Task: estimate the DFT-r2SCAN result for Lu₂O₉Zr₃ (C2, #5).
Answer: conventional cell volume (28 atoms) 343.3 Å³

Task: estimate the DFT-r2SCAN result for Ni₃Ta₂ (Immm, #71).
Answer: unit cell volume 134.6 Å³ and number of atoms in the cell 10

Q: What does DFT-r2SCAN give for BaN₄Zr₃ (R-3m, #166)?
A: The cell volume (hexagonal axes) is 333.1 Å³ and the number of atoms in the cell is 24.

Q: What does DFT-PBEsol give for Ga₄LuN₅ (I4/m, #87)?
A: The unit cell volume (Z = 2) is 205.9 Å³ and the volume per atom is 10.29 Å³.

Task: estimate the r2SCAN+rVV10 result for Ge₅S₅SnTe (P3m1, #156) (remark: doubtful: it relaxed to a cell whose proportions differ from the given one's by over 8%).
Answer: unit cell volume (Z = 1) 290.4 Å³

Q: What does DFT-PBEsol give for BaLaNiO₄ (Cmcm, #63)?
A: The volume of the unit cell (Z = 4) is 376.2 Å³.

Q: What does rev-vdW-DF2 give for MgNSe3 (R-3)?
A: The conventional cell volume (hexagonal axes, Z = 6) is 607.7 Å³.

Q: What does DFT-r2SCAN give for Y2Ir3Ga (R-3m)?
A: The volume of the unit cell (hexagonal axes, Z = 3) is 321.2 Å³.

Q: What does DFT-PBEsol give for Sc₂V (P-6m2, #187)?
A: The cell volume (Z = 1) is 57.10 Å³.

Task: estimate the DFT-r2SCAN result for Mg2V2O7 (C2/m).
Answer: unit cell volume (22 atoms) 264.9 Å³

Task: estimate the SCAN result for wurtzite BeSe.
Answer: unit cell volume 68.75 Å³ and number of formula units Z 2

Task: estimate the r2SCAN+D3(BJ) result for Ga₂SSe (R3m, #160).
Answer: unit cell volume (hexagonal axes) 275.8 Å³ and number of atoms in the cell 12

Task: estimate the DFT-r2SCAN result for CaCd₂IrO₆ (P2₁/c, #14).
Answer: unit cell volume (Z = 2) 251.8 Å³

Q: What does DFT-PBEsol give for FeLaO₃ (R-3c, #167)?
A: The unit cell volume (hexagonal axes, Z = 6) is 335.3 Å³.

Q: What does rev-vdW-DF2 give for CuSbSe (Pmn21)?
A: The unit cell volume (6 atoms) is 128.7 Å³.

Task: estimate the DFT-r2SCAN result for Pd₃Rb₂S₄ (Fmmm, #69).
Answer: cell volume (36 atoms) 899.6 Å³